First-principles data

## AgHg2GaSe3S (space group Cm, monoclinic)
DFT (LDA) results
unit-cell volume (16 atoms): 400.8 Å³
volume per atom: 25.05 Å³

## Ba2NiGaF9 (space group P21, monoclinic)
PBE+U results
unit-cell volume (26 atoms): 388.7 Å³
volume per atom: 14.95 Å³

## Hg4TeSeS2 (space group I-4, tetragonal)
r²SCAN+rVV10 results
unit-cell volume: 456.8 Å³
number of formula units Z: 2
volume per atom: 28.55 Å³

## YPb2NbO6 (space group P4/mmm, tetragonal)
SevenNet-l3i5 (machine-learned potential) results
unit-cell volume (Z = 1): 152.9 Å³

## TiNbRu3Ga (space group Amm2, orthorhombic)
HSEsol results
unit-cell volume (12 atoms): 169.4 Å³

## CaCuSeF (space group P4/nmm, tetragonal)
r²SCAN+rVV10 results
unit-cell volume (Z = 2): 128.5 Å³

## EuPt4In4 (space group P63/mmc, hexagonal)
PBE+U results
unit-cell volume: 385.6 Å³
number of atoms in the cell: 18

## ScVGe (space group I4/mmm, tetragonal)
DFT-r2SCAN results
unit-cell volume: 212.9 Å³
number of atoms in the cell: 12

## GaTaO4 (space group I-4m2, tetragonal)
DFT-PBEsol results
unit-cell volume (Z = 2): 146.2 Å³

## GeBi2Se2Te2 (space group R3m, rhombohedral)
DFT-PBEsol results
unit-cell volume (hexagonal axes): 582.3 Å³
number of atoms in the cell: 21
volume per atom: 27.73 Å³

## TaNbC2 (space group P-3m1, trigonal)
SevenNet-0 (machine-learned potential) results
unit-cell volume: 90.64 Å³
number of formula units Z: 2

## TlGdW2O8 (space group I-4, tetragonal)
DFT-r2SCAN results
unit-cell volume: 349.9 Å³
number of atoms in the cell: 24

## Cs2CaBrClI2 (space group Immm)
r²SCAN+D3(BJ) results
unit-cell volume (14 atoms): 589.1 Å³

## Ba2ZrSnO6 (space group P4/mmm)
rigid-ion Morse (force field) results
unit-cell volume (Z = 1): 144.3 Å³
volume per atom: 14.43 Å³

## NaAg3Bi3AuCr16O56 (space group I4)
DFT-r2SCAN results
unit-cell volume: 2331 Å³
number of atoms in the cell: 160
volume per atom: 14.57 Å³

## ilmenite-type MgGeO3
DFT-r2SCAN results
unit-cell volume (hexagonal axes): 290.7 Å³
number of atoms in the cell: 30

## Sc2In2N (space group R-3m, rhombohedral)
MACE-MPA-0 (machine-learned potential) results
unit-cell volume (hexagonal axes, 15 atoms): 287.2 Å³
volume per atom: 19.15 Å³

## Ca2Ti2O5 (space group P4/mmm, tetragonal)
vdW-DF3-opt2 results
unit-cell volume (Z = 1): 108.6 Å³

## ordered Al0.75In0.25P (space group P-43m, cubic)
DFT-PBEsol results
unit-cell volume (8 atoms): 172.7 Å³
volume per atom: 21.59 Å³

## NaSnBr3 (space group Cmc21, orthorhombic)
rVV10 results
unit-cell volume: 642.3 Å³
number of atoms in the cell: 20

## LaAg5 (space group P6/mmm, hexagonal)
DFT-HSE06 results
unit-cell volume: 130.4 Å³
number of formula units Z: 1
volume per atom: 21.73 Å³

## ScCu2Ga3 (space group P6/mmm, hexagonal)
PET-OMat-S (machine-learned potential) results
unit-cell volume: 95.28 Å³
number of formula units Z: 1
volume per atom: 15.88 Å³

## Sn3Si (space group P-1, triclinic)
DFT-r2SCAN results
unit-cell volume: 2502 Å³
number of formula units Z: 20

## AgTlSnClF5 (space group P1, triclinic)
optB88-vdW results
unit-cell volume (9 atoms): 179.2 Å³